First-principles data

| Formula | Space group | Theory | Result |
|---|---|---|---|
| GeSe2O6 | Pa-3 | r²SCAN+D4 | volume of the unit cell 468.0 Å³; number of formula units Z 4; volume per atom 13.00 Å³ |
| Co5Fe | Cmmm | PBEsol | volume of the unit cell 126.3 Å³; number of formula units Z 2 |